DFT results

## Ca2TaO3 (Immm), at 12 GPa
DFT-PBEsol results
V/N: 11.3 Å³/atom

## Mg4PoSe3 (Pmn21)
r2SCAN+rVV10 results
V/N: 28.3 Å³/atom

## Mg2BeP2 (P3m1)
DFT-r2SCAN results
V/N: 17.7 Å³/atom

## PdCo4Pt2 (R3m)
DFT-PBEsol results
V/N: 12.7 Å³/atom

## Lu2Zn4ThO4S5 (I-4m2)
DFT-r2SCAN results
V/N: 18.3 Å³/atom

## CoGe3 (Cmce)
DFT-r2SCAN results
V/N: 15.5 Å³/atom

## RbCuZnF6 (Imma)
DFT-r2SCAN results
V/N: 14.6 Å³/atom

## BaLi2GeO4 (I-42m)
DFT-HSE06 results
V/N: 13.0 Å³/atom

## WV4 (I4/m), -1% biaxial strain in the (001) plane
PET-OMAD-S (machine-learned potential) results
V/N: 13.4 Å³/atom

## Au2Bi3 (P63/mmc)
mBEEF results
V/N: 26.6 Å³/atom

## Al3Mo2 (I4/mmm), +2.4% biaxial strain in the (001) plane
PET-MAD-S 1.6 (machine-learned potential) results
V/N: 16.0 Å³/atom

## Mn4VNb (P1)
DFT-r2SCAN results
V/N: 14.1 Å³/atom

## Sc2YN3 (P-3m1)
DFT-r2SCAN results
V/N: 12.5 Å³/atom

## FrYC2O6 (C2/c)
DFT-r2SCAN results
V/N: 14.6 Å³/atom

## Ga3AlS4F4 (P3m1)
rVV10 results
V/N: 19.6 Å³/atom

## Ni2V4Y3 (Fddd)
DFT-r2SCAN results
V/N: 18.4 Å³/atom

## V5CrFe4Na2O16 (C2221)
r2SCAN+U results
V/N: 10.7 Å³/atom

## Cr2W3Ta3 (Immm)
MACE-MPA-0 (machine-learned potential) results
V/N: 15.8 Å³/atom

## Ti3MgLa4O12 (P-1)
r2SCAN+U results
V/N: 12.4 Å³/atom

## Ga5Y4Ba (Cmcm)
r2SCAN+rVV10 results
V/N: 25.9 Å³/atom

## AcMg3P3 (R-3)
r2SCAN+rVV10 results
V/N: 24.9 Å³/atom

## SnHg2GeAs4 (I-4)
DFT-PBEsol results
V/N: 26.6 Å³/atom

## MgPbSe2 (Pmmn)
DFT (LDA) results
V/N: 27.0 Å³/atom

## Ti2GeN (P63/mmc)
optB88-vdW results
V/N: 13.1 Å³/atom